Simulation summary

ScCd2Zn (Fm-3m) by PBEsol -> formation energy from the elements -0.19 eV per atom
Ga$_{3}$S$_{4}$ (C2/m, No. 12) by r2SCAN+D4 -> formation energy from the elements -0.66 eV per atom
AlRu$_{4}$Ta$_{3}$ (P4/mmm, No. 123) by r2SCAN+SOC (remark: doubtful: it includes the strain energy of another functional's geometry) -> formation energy from the elements -0.55 eV per atom
FeMn$_{3}$KO$_{8}$ (Cm, No. 8) by r2SCAN+U -> formation energy from the elements -1.91 eV per atom